Calculated properties

HSE06 hybrid DFT gives positive charge carriers (holes) in Pr₂NCl₃ (space group Ibam) a thermopower at 600 K for a doping level of 1e+18 cm⁻³ of 781 μV K⁻¹, a thermopower at 600 K for a doping level of 1e+19 cm⁻³ of 583 μV K⁻¹, a thermopower at 600 K for a doping level of 1e+20 cm⁻³ of 384 μV K⁻¹ and a thermopower at 600 K for a doping level of 1e+21 cm⁻³ of 187 μV K⁻¹.